First-principles data

rhombohedral ordered Hg0.5Cd0.5Te (R3m), (01-18) surface by r2SCAN+rVV10 => surface formation energy 0.3 J m⁻²
tetragonal Zn2SiS4 (I-42m), (100) surface by DFT (r2SCAN) => surface formation energy 0.5 J m⁻²
rhombohedral Sc4BS3 (R-3m), (01-18) surface by DFT (r2SCAN) => surface formation energy 0.8 J m⁻²
tetragonal SnGa4Sb2Se (I-42m), (001) surface, outermost layer half a plane of Sb, subsurface 2 Ga by r2SCAN+rVV10 => surface formation energy 0.9 J m⁻²
cubic silver oxide, (221) surface, outermost layer half a plane of Ag, subsurface O by DFT (r2SCAN) => surface formation energy 0.7 J m⁻²
rhombohedral Hg3CdSe2Te2 (R3m), (11-20) surface, film 6.7 angstroms in thickness by DFT (PBEsol) => surface formation energy 0.2 J m⁻²
monoclinic PrKSiS4 (P21), (001) surface, outermost layer K, subsurface S by r2SCAN+rVV10 => surface formation energy 0.3 J m⁻²
Au3In (Pmmn), (001) surface, 20.5 Å film by DFT (PBEsol) => surface formation energy 0.7 J m⁻²
tetragonal Al5Ni2Ti (I4/mmm), (100) surface, film 3.9 angstroms in thickness by DFT (r2SCAN) => surface formation energy 2.0 J m⁻²
orthorhombic germanium monoxide (GeO) (Pca21), (120) surface, outermost layer Ge, subsurface O by r2SCAN+rVV10 => surface formation energy 0.4 J m⁻²
triclinic Sc15MgGdBa15O40 (P1), (100) surface by DFT (r2SCAN) => surface formation energy 1.1 J m⁻²
Ti3P-type Ta3Ge, (001) surface, outermost layer Ge (out of TaGe), subsurface Ta (out of TaGe) and Ta by DFT (r2SCAN) => surface formation energy 2.6 J m⁻²
trigonal ordered Ge0.125Si0.875O2 (P3121), (10-11) surface by DFT (r2SCAN) (remark: may be polar) => surface formation energy 2.1 J m⁻²
monoclinic LaCaLiTeO6 (Pc), (101) surface by DFT (r2SCAN) => surface formation energy 1.0 J m⁻²
Ba3Mg2 (P4/mmm), (110) surface, 6.0 Å film by DFT (PBEsol) => surface formation energy 0.4 J m⁻²
IrRhGe4 (I41/amd), (100) surface, 8.3 Å film by DFT (PBEsol) => surface formation energy 1.2 J m⁻²